Calculated properties

We ran DFT-LDA on NaCd2InS4 [I-42m] (cell parameters taken from AgCd2InS4) and found that its theoretical band-gap energy is 1.46 eV.

We ran r2SCAN meta-GGA on Ti6AuC4 [Cmcm] and found that its interband ε2 averaged over 800–2500 nm is 34.

We ran r²SCAN+rVV10 on rock-salt MgO(100) deposited on cubic PbS(100) and found that its work of separation (WoS) is 0.512 J m-2, its closest atomic contact across the interface is 2.98 Å and its interfacial dipole is 0.104 eV.

We ran r²SCAN+rVV10 on BiTa2S4 [R32] and found that its V/N is 20.7 Å3/atom.

When Ac3SiSe2 [Immm] is calculated with r²SCAN+rVV10, the ρλ product along the least favorable axis is 33.5 ×10⁻¹⁶ Ω m².

We ran r²SCAN shifted to the HSE06 gap on PmRhH6 [R-3m] (remark: 4f levels left out) and found that its theoretical absorption edge offset above Eg is 1.04 eV, its direct absorption onset at α = 10 μm⁻¹ is 3.21 eV, its α_dir(589 nm) is 0.00 per μm and its ideal PCE at 0.5 μm absorber thickness (direct transitions only) is 1.9 %.

When Sb4Te2S [R-3m] is calculated with r²SCAN+rVV10, the V/N is 30.4 Å3/atom.

We ran r2SCAN meta-GGA on Zn3(AsO4)2 (zinc arsenate) [C2/c] and found that its O 2p orbital occupancy per atom is 5.1 and its oxygen 2p band centre (filled states only, valence band top at zero) is -2.54 eV.